Simulation summary

Task: estimate the PBE+D3 result for β-SiC.
Answer: unit cell volume 82.24 Å³, number of formula units Z 4 and volume per atom 10.28 Å³